Crystal	Space group	Case	Theory	Remark	Result
BaSi2P2	P42mc	As on P's site, in the growth that favours it most	r2SCAN with HSE06 band edges	-	charge-state 0 formation energy (E<sub>F</sub> at the VB maximum) 0.10 eV
beta-germanium diselenide	P2<sub>1</sub>/c	N<sub>Se</sub> defect, lattice site 4e (0.43, 0.17, 0.4), growth environment where the defect forms most readily	r2SCAN+rVV10 with HSE06 band edges	-	charge-state +3 formation energy (E<sub>F</sub> at the VB maximum) 2.76 eV; charge-state +2 formation energy (E<sub>F</sub> at the VB maximum) 2.81 eV; charge-state +1 formation energy (E<sub>F</sub> at the VB maximum) 2.30 eV; charge-state 0 formation energy (E<sub>F</sub> at the VB maximum) 2.78 eV; charge-state -1 formation energy (E<sub>F</sub> at the VB maximum) 3.59 eV
alpha-PbO	P4/nmm	Tb on Pb's site, in the growth that favours it most	r2SCAN+rVV10 with HSE06 band edges	further charges may be stable	charge-state +1 formation energy (E<sub>F</sub> at the VB maximum) 0.67 eV; charge-state 0 formation energy (E<sub>F</sub> at the VB maximum) 2.50 eV; charge-state -1 formation energy (E<sub>F</sub> at the VB maximum) 4.95 eV
stannite Cu2ZnSiTe4	I-42m	N on Te's site, in the growth that favours it most	r2SCAN+rVV10 with HSE06 band edges	-	charge-state 0 formation energy (E<sub>F</sub> at the VB maximum) 3.56 eV; charge-state -1 formation energy (E<sub>F</sub> at the VB maximum) 3.60 eV
cadmium germanium nitride	I-42d	In<sub>Cd</sub> defect, atomic chemical potentials pinned by the products of host decomposition	r2SCAN with HSE06 band edges	-	charge-state +1 formation energy (E<sub>F</sub> at the VB maximum) -2.08 eV; charge-state 0 formation energy (E<sub>F</sub> at the VB maximum) -0.07 eV
indium gallium zinc oxide	R3m	Au<sub>Zn</sub> defect, growth conditions giving the lowest defect formation energy	r2SCAN with HSE06 band edges	-	charge-state +3 formation energy (E<sub>F</sub> at the VB maximum) 1.13 eV; charge-state +2 formation energy (E<sub>F</sub> at the VB maximum) 0.16 eV; charge-state +1 formation energy (E<sub>F</sub> at the VB maximum) 0.85 eV; charge-state 0 formation energy (E<sub>F</sub> at the VB maximum) 2.89 eV; charge-state -1 formation energy (E<sub>F</sub> at the VB maximum) 5.32 eV
SrLaSbTe	R3m	H<sub>i</sub> defect, growth conditions giving the lowest defect formation energy	r2SCAN+rVV10 with HSE06 band edges	further charges may be stable	charge-state +1 formation energy (E<sub>F</sub> at the VB maximum) 0.79 eV; charge-state -1 formation energy (E<sub>F</sub> at the VB maximum) 2.12 eV
CuScHfS<sub>4</sub> (copper scandium hafnium sulfide)	Imma	Sc<sub>Hf</sub> defect, growth conditions giving the lowest defect formation energy	r2SCAN with HSE06 band edges	-	charge-state 0 formation energy (E<sub>F</sub> at the VB maximum) 0.56 eV; charge-state -1 formation energy (E<sub>F</sub> at the VB maximum) 0.57 eV
sodium ditellurite	C2/c	Na<sub>i</sub> defect, growth conditions giving the lowest defect formation energy	r2SCAN with HSE06 band edges	further charges may be stable	charge-state +1 formation energy (E<sub>F</sub> at the VB maximum) -0.63 eV; charge-state 0 formation energy (E<sub>F</sub> at the VB maximum) 1.99 eV
bismuth tungstate	Pca2<sub>1</sub>	Pb<sub>Bi</sub> defect, 4a position (0.02, 0.08, 0), optimal growth conditions for forming this defect	r2SCAN with HSE06 band edges	-	charge-state 0 formation energy (E<sub>F</sub> at the VB maximum) 1.25 eV; charge-state -1 formation energy (E<sub>F</sub> at the VB maximum) 2.25 eV
calcium selenogallate	I422	V<sub>Se</sub> defect, growth conditions giving the lowest defect formation energy	r2SCAN+rVV10 with HSE06 band edges	further charges may be stable	charge-state +2 formation energy (E<sub>F</sub> at the VB maximum) 0.19 eV; charge-state +1 formation energy (E<sub>F</sub> at the VB maximum) 1.22 eV; charge-state 0 formation energy (E<sub>F</sub> at the VB maximum) 1.92 eV; charge-state -1 formation energy (E<sub>F</sub> at the VB maximum) 4.02 eV; charge-state -2 formation energy (E<sub>F</sub> at the VB maximum) 6.11 eV
CuGaSeS	I2<sub>1</sub>2<sub>1</sub>2<sub>1</sub>	V<sub>Cu</sub> defect, growth conditions giving the lowest defect formation energy	r2SCAN with HSE06 band edges	-	charge-state 0 formation energy (E<sub>F</sub> at the VB maximum) 0.56 eV; charge-state -1 formation energy (E<sub>F</sub> at the VB maximum) 0.62 eV
CaMg2Bi2	P-3m1	Te on Bi's site, in the growth that favours it most	r2SCAN+rVV10 with HSE06 band edges	further charges may be stable	charge-state +1 formation energy (E<sub>F</sub> at the VB maximum) -0.08 eV; charge-state 0 formation energy (E<sub>F</sub> at the VB maximum) 1.03 eV
Sr<sub>3</sub>Ga<sub>4</sub>O<sub>9</sub> (strontium gallium oxide)	P-1	Sr<sub>Ga</sub> defect, Wyckoff 2i, x = 0.25, y = 0.75, z = 0.44, growth conditions giving the defect its lowest formation energy	r2SCAN with HSE06 band edges	-	charge-state +3 formation energy (E<sub>F</sub> at the VB maximum) 0.13 eV; charge-state +2 formation energy (E<sub>F</sub> at the VB maximum) 0.07 eV; charge-state +1 formation energy (E<sub>F</sub> at the VB maximum) 1.08 eV; charge-state 0 formation energy (E<sub>F</sub> at the VB maximum) 2.36 eV; charge-state -1 formation energy (E<sub>F</sub> at the VB maximum) 4.38 eV
Cd<sub>4</sub>Te<sub>3</sub>S	Pmm2	S<sub>Te</sub> defect, 2g (0, 0.26, 0.77), in the defect's most favourable growth limit	r2SCAN+rVV10 with HSE06 band edges	-	charge-state 0 formation energy (E<sub>F</sub> at the VB maximum) 0.12 eV
TlAgTe	Pnma	Fe on Ag's site, in the growth that favours it most	r2SCAN+rVV10 with HSE06 band edges	-	charge-state +2 formation energy (E<sub>F</sub> at the VB maximum) 0.14 eV; charge-state +1 formation energy (E<sub>F</sub> at the VB maximum) 0.24 eV; charge-state 0 formation energy (E<sub>F</sub> at the VB maximum) 1.06 eV; charge-state -1 formation energy (E<sub>F</sub> at the VB maximum) 2.52 eV; charge-state -2 formation energy (E<sub>F</sub> at the VB maximum) 4.03 eV